Within r²SCAN, LiAgZr2N2S2 (No. 6) is found to have a volume of the unit cell (Z = 1) of 132.2 Å³.